crystal; space group; system; theory; remark; result
Mn₃TiO₆; P31m; -; r²SCAN+U; the magnetic order is undecided; "largest atomic magnetic moment 4.26 μB; magnetisation μ0M 0.18 T; ferromagnetic stabilization energy relative to the lowest competing magnetic order -39 meV per magnetic atom"
wurtzite GaN; P63mc; Ge on Ga's site next to Mn on Ga's site; DFT-HSE06; -; "pairing energy (p-type limit, EF = Ev, positive if bound) -0.75 eV; pairing energy (EF = Ev + Eg/2, positive if bound) 0.52 eV; pairing energy (n-type limit, EF = Ec, positive if bound) 0.53 eV; pairing energy (neutral defects, positive if bound) 2.12 eV"
alpha-quartz GeO₂; -; -; DFT-HSE06; doubtful; harmonic average of the effective mass of holes over crystal directions 3.917 m0
Cd4OS3; Pmn21; -; DFT-r2SCAN; -; "ω_max 433 cm^-1; highest LO phonon frequency at Γ 433 cm^-1; average phonon frequency ⟨ω⟩ 192 cm^-1; equivalent Debye temperature for the first phonon frequency moment 369 K; largest phonon DOS gap 97 cm^-1; zero-point energy (ZPE) 35.7 meV atom⁻¹"
Pt2CuZn; Cmmm; -; DFT-HSE06; doubtful: it includes the strain energy of another functional's geometry; relative total energy (I4/mmm phase taken as zero) 8.01 meV atom⁻¹
BaCa(SO₄)₂; P3̄m1; -; r²SCAN shifted to the HSE06 gap; -; "static refractive index n(0) 1.57; ion-clamped dielectric constant 2.45; index of refraction at 589 nm 1.58; zero-frequency electronic birefringence Δn(0) 0.015; birefringence Δn at 589 nm 0.015; νd 77"
BaSrMgSi2O7; P21; Si vacancy, site 2a at 0.44 0.47 0.6, in the growth that favours it most; r²SCAN with HSE06 band edges; -; "formation energy (charge +3, Fermi level at VBM) 2.48 eV; formation energy (charge +2, Fermi level at VBM) 2.45 eV; formation energy (charge +1, Fermi level at VBM) 3.35 eV; formation energy (charge 0, Fermi level at VBM) 5.38 eV; formation energy (charge -1, Fermi level at VBM) 8.16 eV; formation energy (charge -2, Fermi level at VBM) 11.65 eV"
NiCo₄Ga₃; P4/mmm; -; DFT-PBEsol; -; "density 9.315 g/cm^3; average distance from each atom to its closest neighbor 2.430 Å; lattice parameter a 2.849 Å; lattice parameter c 11.06 Å; average Ni-site bond length (8 nearest neighbors) 2.400 Å"
EuMn₂As₂; P3̄m1; -; DFT-r2SCAN; -; "B/G 1.38; longitudinal wave velocity 4.25 km/s; vt 2.58 km/s; average elastic wave velocity vm 2.85 km/s; T_Debye 302 K; glass limit of κ_lat 0.66 W m-1 K-1"
Sr₃Ag₄Sn₄; Immm; -; DFT-r2SCAN; -; N(EF) 0.49 per eV per atom
Cr₂Pd₉Zn; P4/mmm; -; DFT-r2SCAN; -; N(EF) 1.18 per eV per atom
Ag₁₂InSn₃; P4/mmm; neutral Sn vacancy (VSn) (site 2 of 2), supercell size: 32 atoms; DFT-r2SCAN; doubtful; DOS within ~0.4 eV of EF 0.311 states/eV per atom